TiSi3O8 [P2/m] was studied in PET-OMat-S (machine-learned potential), where its volume of the unit cell equals 104.2 Å³, its number of formula units Z equals 1 and its volume per atom equals 8.683 Å³.
YScTa₂Ir₄P₄ [Pm, monoclinic] was studied in r2SCAN meta-GGA, where its volume of the unit cell equals 215.4 Å³ and its number of atoms in the cell equals 12.